DFT results

## amorphous Al-Hf-Y-O (cation ratio Al:Hf:Y = 66:24:10)
r2SCAN+rVV10 results
remark: a learned potential made the glass
S$_{vib}$(300 K): 1.92 k_B per atom
zero-point energy: 81.8 meV/atom

## amorphous Sn55In39W6 oxide
r2SCAN+rVV10 results
remark: a learned potential made the glass
S$_{vib}$(300 K): 2.50 k_B per atom
zero-point energy: 66.3 meV/atom

## amorphous Ge46S54
r2SCAN+rVV10 results
remark: a learned potential made the glass
S$_{vib}$(300 K): 3.88 k_B per atom
zero-point energy: 37.8 meV/atom

## amorphous Zn-W-Mg-Ga-O (cation ratio Zn:W:Mg:Ga = 66:18:9:7)
r2SCAN+rVV10 results
remark: a learned potential made the glass
S$_{vib}$(300 K): 2.71 k_B per atom
zero-point energy: 64.7 meV/atom